DFT results

| Crystal | Space group | Theory | Result |
|---|---|---|---|
| NiMn$_2$Si | #216 | r2SCAN | on-site magnetic moment m_Ni 0.20 μB; on-site magnetic moment m_Si 0.04 μB |
| AuFe$_2$V$_2$ | #127 | r2SCAN | on-site magnetic moment m_V -1.52 μB; on-site magnetic moment m_Fe 2.30 μB |
| NiCoSc$_2$C | #123 | r2SCAN | on-site magnetic moment m_Sc -0.05 μB; on-site magnetic moment m_Co 1.05 μB; on-site magnetic moment m_Ni 0.60 μB |
| WMoCr2 | P4/mmm | r2SCAN | on-site magnetic moment m_W -0.21 μB; on-site magnetic moment m_Mo -0.27 μB; on-site magnetic moment m_Cr 0.43 μB |
| Ga$_2$Ti$_5$Si | #140 | r2SCAN | on-site magnetic moment m_Ga -0.03 μB; on-site magnetic moment m_Si -0.08 μB |
| Sc₂CrAuC | P4/mmm | r2SCAN | on-site magnetic moment m_Sc -0.04 μB; on-site magnetic moment m_Cr 2.21 μB; on-site magnetic moment m_C -0.17 μB |
| Fe8Co2Ni | C2/m | r2SCAN | on-site magnetic moment m_Co 1.98 μB; on-site magnetic moment m_Ni 1.05 μB |
| Pt$_5$Ni$_4$ | #139 | r2SCAN | on-site magnetic moment m_Ni 0.99 μB |
| Ti$_2$LiCl$_6$ | #12 | r2SCAN+U+rVV10 | on-site magnetic moment m_Ti 1.19 μB |
| Sn$_2$Al$_3$CoZr$_3$ | #189 | r2SCAN | on-site magnetic moment m_Zr 0.06 μB; on-site magnetic moment m_Co 1.11 μB |
| Cs3CuCl5 | I422 | r2SCAN+U+rVV10 | on-site magnetic moment m_Cu 0.63 μB |
| AuNp(PO4)2 | P-1 | r2SCAN | on-site magnetic moment m_Np 1.88 μB |
| NpScCa$_2$N$_4$ | #10 | r2SCAN | on-site magnetic moment m_Np 1.85 μB |
| RhPd9Cu2 | P4/mmm | r2SCAN | on-site magnetic moment m_Rh 1.19 μB |
| Ni$_7$Co | #187 | r2SCAN | on-site magnetic moment m_Co 2.07 μB |
| Pt$_4$Ni$_2$Co$_3$ | #12 | r2SCAN | on-site magnetic moment m_Ni 0.91 μB |